Simulation summary

[PBEsol+SOC] Y4ZnTe3 (Cmmm): ħω_max = 24 meV
[PBEsol+SOC] Y4Rh7Sn6 (Im-3m): ħω_max = 30 meV
[PBEsol on HSE06 bands+SOC] Ga4AsP3 (P-43m), mobile holes (h⁺): ħω_max = 47 meV
[r2SCAN] TbRu3B2 (P6/mmm): ħω_max = 87 meV